When an amorphous solid of 80.0% TeO2, 10.0% Li2O, 10.0% Nb2O5 by moles is calculated with r2SCAN+rVV10 (remark: a learned potential made the glass), the density is 5.05 g/cm³. When hexagonal europium perchlorate (10$\bar{1}$0) [P6$_3$/m] (outermost layer a half layer of O, subsurface a half layer of O and Cl) is calculated with r2SCAN meta-GGA, the moment within spheres of topmost atoms (Eu) is 6.11 μB. When orthorhombic ScRhSn$_2$ [Cmcm] is calculated with r2SCAN meta-GGA, the bulk modulus is 107 GPa. We ran r2SCAN meta-GGA on TaON [C2/m] and found that its mean Bader charge (Ta) is 2.85 e, its mean Bader charge (O) is -1.24 e and its mean Bader charge (N) is -1.61 e. When a gallium vacancy adjacent to lithium on the zinc site in monoclinic IGZO [P2/m] (ordered mixed crystal) is calculated with r2SCAN meta-GGA (remark: Li_Zn–v_Ga(0) can rearrange into a lower defect; the host may rearrange around Li_Zn–v_Ga(-1); Li_Zn–v_Ga can rearrange into a lower defect), the transition level above valence band (0/-1) is 0.75 eV. When triclinic NbPCl$_{10}$ [P$\bar{1}$] is calculated with r2SCAN+rVV10, the distance to the next valence band is 0.00 eV. When orthorhombic Ca$_4$Cu$_3$Al [Pmm2] is calculated with r2SCAN meta-GGA, the bulk modulus is 38 GPa. We ran GLLB-SC on cubic Ba$_2$PbTiO$_6$ [Fm$\bar{3}$m] ((001) biaxial strain, ε = +1%) (remark: doubtful) and found that its mean electron mass is 0.43 electron masses. When HfFeIr4Zn2 [P4/mmm] is calculated with r2SCAN meta-GGA, the electrons per atom (filled shells, Zn 3d) is 10 and the band centre from the Fermi level (filled shells, Zn 3d) is -7.10 eV. We ran DFT (PBEsol) on cubic ZnInSn [F$\bar{4}$3m] (remark: without LO-TO splitting) and found that its top optical phonon is 130 cm⁻¹. We ran r2SCAN meta-GGA on rhombohedral Rb$_2$Mg$_3$HgF$_{12}$ [R$\bar{3}$m] and found that its nearest neighbours (Mg–F) is 1.93 Å, its nearest neighbours (Hg–F) is 2.09 Å and its nearest neighbours (Rb–F) is 3.01 Å. When orthorhombic HfZr$_2$CoCu$_2$Al$_3$ [Amm2] is calculated with r2SCAN meta-GGA, the states at the Fermi level is 0.69 per eV per atom. We ran r2SCAN+rVV10 on tetragonal Y$_2$CuSb$_4$ [P$\bar{4}$m2] and found that its electrons per atom (filled shells, Sb 5p) is 3.6 and its band centre from the Fermi level (filled shells, Sb 5p) is -2.80 eV. When rhombohedral BaLa$_3$(BO$_3$)$_4$ [R32] is calculated with r2SCAN meta-GGA, the log moment slope with log volume is 0.17 and the hydrostatic bulk modulus is 89.4 GPa. When orthorhombic YHfCu$_{10}$ [Pmmm] is calculated with r2SCAN meta-GGA, the interband ε2 (0.5 eV) is 95, the interband ε2 (0.75 eV) is 71, the interband ε2 (1 eV) is 37, the interband ε2 (1.25 eV) is 22, the interband ε2 (1.5 eV) is 16 and the interband ε2 (2 eV) is 12. We ran HSE06 hybrid DFT on tungsten on the hafnium site adjacent to silicon on the hafnium site in HZO [Pc] (ordered mixed crystal) (remark: shallow levels aren't counted) and found that its highest stable charge is 3 e.